Calculated properties

At the r2SCAN+rVV10 level, BaSc2ZrS6 in C2/m shows a volume of the conventional unit cell of 529.6 Å³ and a number of formula units Z of 2.
According to SG4, Ta9Ir in C2/m has a volume of the conventional unit cell of 344.8 Å³, a number of atoms in the cell of 20 and a volume per atom of 17.24 Å³.
At the r2SCAN+rVV10 level, Cs2RbOCl in Cmcm shows a volume of the conventional unit cell of 650.0 Å³, a number of formula units Z of 4 and a volume per atom of 32.50 Å³.
According to r2SCAN, Nb2Ru3Ge2 in R3m has a volume of the conventional unit cell (hexagonal axes, 21 atoms) of 332.8 Å³ and a volume per atom of 15.85 Å³.
According to HSE06, Hf3TiSi4O16 in P-4m2 has a volume of the conventional unit cell of 252.2 Å³ and a number of formula units Z of 1.
According to mBEEF, VTa2Si2 in P4/mbm has a volume of the conventional unit cell (Z = 2) of 145.0 Å³.
At the r2SCAN level, Y2HfN3 in Immm shows a volume of the conventional unit cell (12 atoms) of 161.0 Å³.
According to r2SCAN, Ca6Pb2NH in Fm-3m has a volume of the conventional unit cell (Z = 4) of 960.8 Å³.
According to vdW-DF2, Mo3Se4Te2 in Cm has a volume of the conventional unit cell (Z = 2) of 457.9 Å³ and a volume per atom of 25.44 Å³.
At the r2SCAN+U level, Cu2NiO3 in Pmmn shows a volume of the conventional unit cell of 117.8 Å³, a number of atoms in the cell of 12 and a volume per atom of 9.820 Å³.
According to MACE-MPA-0 (machine-learned potential), magnesium aluminate spinel in Fd-3m has a volume of the conventional unit cell (56 atoms) of 543.2 Å³ and a volume per atom of 9.699 Å³.
At the r2SCAN+D3(BJ) level, MoTeSe in C2/m shows a volume of the conventional unit cell of 555.1 Å³ and a number of atoms in the cell of 24.